Calculated properties

Calculations on BaCrV₂O₈ in P3̄m1 with r2SCAN+U yield a distance to the convex hull of 53 meV/atom and a crystallographic density Dx of 3.84 g cm⁻³.

With r²SCAN, we obtain for LaRh₃P in I4mm an electronic DOS at the Fermi energy of 0.50 per eV per atom.

Calculations on RbNi(CN)₂Br in I4/mmm with r²SCAN yield an abs(CQ) for Br of 123 MHz and a position of the highest-frequency peak in the bromine NQR spectrum of 61.3 MHz.

With r²SCAN, we obtain for Pd₃As₂ in Ibam a dNN(Pd–As) of 2.46 Å.

Experimentally, Li(H2SeO3)(HSeO3) (Pc) has a formation enthalpy of -1371.7 kJ/mol (single crystal, 298.15 K, solution calorimetry). With PBE0, we obtain for Li(H₂SeO₃)(HSeO₃) in Pc a formation energy per atom of -1.1 eV/atom.

With HSE06, we obtain for Fr₃YF₇ in Cm a calculated Eg^dir of 2.89 eV and a calculated SOC-corrected band gap of 2.82 eV.

Calculations on BaAu₃Si in P4/nmm with r²SCAN yield a stiffness matrix element C11 of 92.0 GPa, a stiffness matrix element C12 of 65.0 GPa, a stiffness matrix element C13 of 71.8 GPa, a stiffness matrix element C33 of 116 GPa, a stiffness matrix element C44 of 32.4 GPa and a stiffness matrix element C66 of 39.6 GPa.

Calculations on a Ca monovacancy in anhydrite II (CaSO₄) (in the growth that favours it most) with r2SCAN with HSE06 band edges (remark: further charges may be stable) yield an E_form (EF at midgap) of -1.13 eV.

Calculations on MgPd₆Ag₂ in P4₂/mnm with r²SCAN yield an interband part of Im ε(ω) at a photon energy of 0.5 eV of 88, an interband part of Im ε(ω) at a photon energy of 0.75 eV of 52, an interband part of Im ε(ω) at a photon energy of 1 eV of 34, an interband part of Im ε(ω) at a photon energy of 1.25 eV of 26, an interband part of Im ε(ω) at a photon energy of 1.5 eV of 23 and an interband part of Im ε(ω) at a photon energy of 2 eV of 16.

With r²SCAN, we obtain for Y₃PdAl₂ in P4/mmm an Y 4d orbital occupancy per atom of 2.1, an occupied Y 4d band centre relative to EF of -2.20 eV, a Pd 4d orbital occupancy per atom of 9.3, an occupied Pd 4d band centre relative to EF of -3.41 eV, an Al 3p orbital occupancy per atom of 2.2 and an occupied Al 3p band centre relative to EF of -2.20 eV.

With GGA-PBEsol, we obtain for La₄GeAsTe₂ in P2/m (+0.5% biaxial strain in the (010) plane) a density of states within about 0.2 eV of the Fermi energy of 0.338 states/eV per atom, an energy relative to the unstrained structure of 0.550 meV/atom and a half-trace of the in-plane stress tensor (compression negative) of 0.575 GPa.

Calculations on AgNi2RuO6 in R3 with r2SCAN+U yield an Ag 4d orbital occupancy per atom of 9.3, an occupied Ag 4d band center relative to the valence band maximum of -3.79 eV, a Ni 3d orbital occupancy per atom of 8.2, an occupied Ni 3d band center relative to the valence band maximum of -2.98 eV, a Ru 4d orbital occupancy per atom of 5.6 and an occupied Ru 4d band center relative to the valence band maximum of -4.41 eV.

Calculations on astrakhanite-type Na₂Cd(SO₄)₂·4H₂O with r²SCAN yield a stiffness matrix element C44 of 17.3 GPa, a stiffness matrix element C55 of 18.2 GPa, a stiffness matrix element C66 of 23.3 GPa, a stiffness matrix element C15 of 1.6 GPa, a stiffness matrix element C25 of 3.4 GPa and a stiffness matrix element C35 of 2.7 GPa.

With r²SCAN, we obtain for SrHfPd₂Al in I4̄m2 (remark: doubtful) an electrical resistivity at 300 K of 67 μΩ-cm.

Calculations on a Zn-on-Mg antisite defect in Mg₃ZnTe₄ in P4̄3m (in the growth that favours it most) with r2SCAN+rVV10 with HSE06 band edges yield an E_form (EF at midgap) of 0.06 eV.

Calculations on Ba₂AuP in Fm3̄m (+1.5% biaxial strain in the (111) plane) with HISS+SOC yield a calculated energy gap of 1.1 eV.

Calculations on Fe₈Ni in P6₃/mmc with r²SCAN yield a crystallographic density Dx of 7.86 g cm⁻³, an energy above the convex hull of competing phases of 95 meV/atom, an E_coh per atom of 4.61 eV/atom and a Fermi-level density of states of 0.55 per eV per atom.

Calculations on Li₂PtH₆ in Fm3̄m (+1% uniaxial strain along [110]) with LDA yield a cell volume per atom of 8 A^3/atom.

Calculations on Ni₃P in I4̄ with r²SCAN yield an average phonon frequency of the Ni atoms of 191 cm-1 and an average phonon frequency of the P atoms of 336 cm-1.

With LDA, we obtain for Zr₆Ta₃Ir₂Rh in Cmmm (+2.25% biaxial strain in the (100) plane) a density of states within about 0.4 eV of the Fermi energy of 0.909 states/eV per atom.

With HSE06, we obtain for Pd₇Pb in Fm3̄m (at 6 GPa) a calculated energy gap of 0.0 eV.

Calculations on WRuNi₂ in Cmmm with GAM yield a density of states within about 0.4 eV of the Fermi energy of 0.782 states/eV per atom.

Calculations on Sr₄AsP₂ in I4̄2d with r2SCAN+rVV10 (remark: metallic, and in good metals electrons carry most of the heat) yield a B/G of 1.88, a longitudinal sound velocity of 4.30 km s⁻¹, a shear sound velocity of 2.40 km s⁻¹, an average acoustic velocity of 2.67 km s⁻¹, a Debye temperature of 260 K and a minimum phonon thermal conductivity of 0.54 W/(m K).

With r²SCAN, we obtain for IrPt3Sn4 in P2/m an ωp of 6.56 eV, an rms band velocity at the Fermi level of 9.31 ×10⁵ m/s, an interconnect figure of merit ρλ of 11.1 ×10⁻¹⁶ Ω m², a lowest free-carrier plasma energy of 5.25 eV, a maximum Drude plasma frequency of 7.35 eV and a ρλ along the most favorable axis of 8.83 ×10⁻¹⁶ Ω m².